LuGeTe (space group P4/nmm, no. 129) was studied in DFT (PBEsol), where its lowest zone-center optical phonon frequency (negative if imaginary) equals 61.09 1/cm, its phonon-induced electrical resistivity parallel to the basal plane at 300 K equals 25.27 μΩ-cm, its phonon resistivity ρ_ph parallel to c at T = 300 K equals 63.65 μΩ-cm, its electron-phonon coupling parameter equals 0.697 and its conduction-electron mean free path at 300 K equals 4.538 nm.